Simulation summary

* rhombohedral platinum monosulfide (R-3m, rhombohedral): optB86b-vdW mass density 10.60 g/cm3, energy relative to competing phases 138 meV atom⁻¹, DOS at E_F 0.55 per eV per atom; vs experiment: PtS (tetragonal, P42/mmc): density 10.25 g/cm³ (298 K)